DFT results

Crystal & Symmetry & Case & Theory & Remark & Result \\
\hline
Be2Hg2STe3 & Pmm2 & - & GLLB-SC & - & hole eff. mass (directional harmonic avg.) 0.177 m0 \\
NaAlSiSe4 & I-4 & - & r²SCAN & doubtful & hole eff. mass (directional harmonic avg.) 1.448 m0 \\
Ga4Al3P6As & R3m & +1% biaxial strain in the (10-10) plane, other dimensions held & GGA-PBEsol & - & hole eff. mass (directional harmonic avg.) 0.316 m0; E_strained − E_unstrained 2.394 meV/atom; average of the two in-plane principal stresses (tension taken as positive) 1.949 GPa \\
SnPb3Te4 & Pm-3m & - & r2SCAN+rVV10 & doubtful: the gap is so narrow that the bands may be inverted & hole eff. mass (directional harmonic avg.) 0.029 m0 \\